First-principles data

crystal	symmetry	method	remark	result
AgAl$_{4}$	R$\bar{3}$m, rhombohedral	PET-OMat-S (machine-learned potential)	-	volume of the conventional unit cell (hexagonal axes, Z = 3) 249.7 Å³
SrPd$_{2}$AuSb	P4/nmm, tetragonal	PBE	-	volume of the conventional unit cell (Z = 2) 229.3 Å³; volume per atom 22.93 Å³
Mo$_{4}$SSe$_{7}$	Pm, monoclinic	GFN1-xTB (tight binding)	doubtful: it relaxed to a cell whose proportions differ from the given one's by over 8%	volume of the conventional unit cell (12 atoms) 239.6 Å³
BiPtTe	P213	r²SCAN	-	volume of the conventional unit cell (Z = 4) 303.8 Å³
Cu$_{3}$SbS$_{3}$	R3c, rhombohedral	PET-OMat-S+D3(BJ) (machine-learned potential)	-	volume of the conventional unit cell (hexagonal axes, 42 atoms) 723.4 Å³
omega-phase Nb	-	r2SCAN+rVV10	-	volume of the conventional unit cell 55.64 Å³; number of atoms in the cell 3; volume per atom 18.55 Å³
CrNb(P$_{2}$O$_{7}$)$_{2}$	P1, triclinic	r2SCAN+U	-	volume of the conventional unit cell (20 atoms) 266.6 Å³
InZrPd$_{2}$	P4/mmm, tetragonal	SevenNet-l3i5 (machine-learned potential)	-	volume of the conventional unit cell 75.92 Å³; number of formula units Z 1